DFT results

[r2SCAN+U+rVV10] Sr₂MnMoO₆ [P2₁/c, no. 14]: min(donor d weight at VB edge, acceptor d weight at CB edge) = 53 %